1. RbNaTiF6 (space group F-43m, #216): PET-OMAD-S (machine-learned potential) unit cell volume 591.1 Å³, number of formula units Z 4, volume per atom 16.42 Å³
2. In4N2PAs (space group Cm, #8): GGA-PBEsol volume of the conventional unit cell 329.6 Å³, number of atoms in the cell 16, volume per atom 20.60 Å³
3. Hf2Se5 (space group Cmcm, #63): r2SCAN+rVV10 cell volume (28 atoms) 751.0 Å³
4. Fr2Se (space group Fm-3m, #225): HSE volume of the conventional unit cell 635.7 Å³, number of atoms in the cell 12
5. ScW2C3 (space group P6_3/mmc, #194): GGA-PBEsol unit-cell volume (Z = 2) 127.6 Å³
6. TaMn4Co10Ge5 (space group I4/m): r²SCAN volume of the unit cell (40 atoms) 474.4 Å³
7. CaZn2Si2 (space group I4/mmm, #139): PBEsol+D3 volume of the unit cell 171.4 Å³, number of formula units Z 2
8. Na2HgBr4 (space group Cmmm, #65): BEEF-vdW volume of the conventional unit cell 435.1 Å³, number of formula units Z 2
9. two-layer pseudowollastonite (calcium metasilicate): r²SCAN unit cell volume (Z = 12) 792.0 Å³
10. VPt (space group Pm-3m, #221): PET-OMat-S (machine-learned potential) unit cell volume 30.24 Å³, number of formula units Z 1
11. tetragonal yttrium niobate: GGA-PBEsol unit cell volume 291.1 Å³, number of formula units Z 4, volume per atom 12.13 Å³
12. LiNiO2 (space group C2/m): r2SCAN+rVV10 cell volume 65.60 Å³, number of atoms in the cell 8, volume per atom 8.200 Å³